Calculated properties

K2TeO4 (I4/mmm); DFT-HSE06 (remark: doubtful: it includes the strain energy of another functional's geometry); formation energy -1.42 eV/atom
CuNi₂Ru (P4/mmm, no. 123); DFT-r2SCAN; formation energy 0.10 eV/atom
Pb₂S₃Sr (Immm, no. 71); r²SCAN+rVV10; formation energy -1.28 eV/atom
AgBr₅InTl (C2/c, no. 15); r²SCAN+rVV10; formation energy -0.81 eV/atom
C₇H₉N (C2/c, no. 15); r²SCAN+rVV10; formation energy -0.07 eV/atom
CrICl2 (C2/m); r²SCAN+U+rVV10; formation energy -1.13 eV/atom [experiment: CrICl2 (phase not stated): formation enthalpy -100 kcal/mol (298 K)]
Ni₂PtRb₂S₄ (Fmmm, no. 69); DFT-r2SCAN; formation energy -0.86 eV/atom
TaV2W3C3 (P3m1); DFT-PBEsol; formation energy -0.35 eV/atom
orthorhombic perovskite strontium zirconate (Pnma, no. 62); SCAN; formation energy -3.62 eV/atom [experiment: formation enthalpy -1767.3 kJ/mol (298 K)]
HfNiPd (I4mm, no. 107); optPBE-vdW; formation energy -0.62 eV/atom
monoclinic bismuth oxide; HSEsol; formation energy -1.17 eV/atom [experiment: formation enthalpy -573.9 kJ/mol]
SrHfP2O8 (P-3); DFT-PBEsol; formation energy -2.89 eV/atom
Bi₃I₂NaO₄ (Amm2, no. 38); DFT-r2SCAN; formation energy -1.31 eV/atom
CuAl2-type dichromium boride; RPA@r²SCAN (remark: doubtful: it includes the strain energy of another functional's geometry); formation energy -0.38 eV/atom
BiCuRb₂ (Cmcm, no. 63); DFT-PBEsol; formation energy -0.17 eV/atom
Ag₂Al₂S₃Te (C2, no. 5); DFT-PBEsol; formation energy -0.62 eV/atom
I₁₂La₆OsSr (R-3, no. 148); r²SCAN+rVV10; formation energy -1.59 eV/atom
IrPt2Sn (P4/mmm); r²SCAN+rVV10; formation energy -0.25 eV/atom
AlC₂PV₄ (P-6m2, no. 187); DFT (LDA) (remark: doubtful: it includes the strain energy of another functional's geometry); formation energy -0.69 eV/atom
F₆PdV (P-1, no. 2); r²SCAN+U; formation energy -2.42 eV/atom
HfMnPd₁₄ (P4/mmm, no. 123); DFT-r2SCAN; formation energy -0.33 eV/atom
S₄ScTi₂ (C2/m, no. 12); DFT-r2SCAN; formation energy -1.80 eV/atom
SrMg2Bi2 (P-3m1); r²SCAN+rVV10; formation energy -0.75 eV/atom
InGa2BN4 (R3m); DFT (LDA); formation energy -0.46 eV/atom